Computed values

Crystal & Space group & Case & Theory & Result \\
\hline
rhombohedral CsRb$_{2}$Ag$_{3}$P$_{2}$ & R$\bar{3}$m & - & r2SCAN+rVV10 shifted to the HSE06 gap & refractive index perpendicular to the c axis at 589 nm 3.34; n$_{c}$(589 nm) 2.99 \\
Y2Fe5B4 & Fmmm & - & r²SCAN & formation enthalpy -0.30 eV per atom \\
monoclinic ScCu$_{3}$Ge$_{2}$ & C2/m & - & r²SCAN & absorptive part of the interband relative permittivity at 3 eV 14; absorptive part of the interband relative permittivity at 5 eV 8.8 \\
cubic Ni$_{3}$PdCu$_{2}$Sn$_{2}$ & Pn$\bar{3}$m & - & r²SCAN & V/N 13.7 Å^3/atom \\
orthorhombic La$_{3}$SbO$_{7}$ & Cmcm & hole carriers & r2SCAN+SOC & Seebeck coefficient at 900 K and a carrier concentration of 1e+18 cm⁻³ 764 μV K⁻¹; Seebeck coefficient at 900 K and a carrier concentration of 1e+19 cm⁻³ 566 μV K⁻¹; Seebeck coefficient at 900 K and a carrier concentration of 1e+20 cm⁻³ 368 μV K⁻¹; Seebeck coefficient at 900 K and a carrier concentration of 1e+21 cm⁻³ 176 μV K⁻¹ \\
orthorhombic Ga$_{3}$Al$_{3}$P$_{4}$As$_{2}$ & Pmm2 & - & HSE06 & computed energy band gap 2.04 eV \\
orthorhombic RuAs$_{2}$(101) covered by cubic TiN(100) & - & - & r2SCAN+rVV10 & minimum interfacial distance 2.05 Å; interface dipole barrier -1.55 eV \\
tau4-FeAl$_{3}$Si$_{2}$ & Pbcn & - & r²SCAN & shear modulus 88.7 GPa; Young's modulus of elasticity 215 GPa; lateral contraction ratio ν 0.21; ρ$_{calc}$ 3.76 g/cc; bulk modulus of elasticity 126 GPa; universal anisotropic index 0.09 \\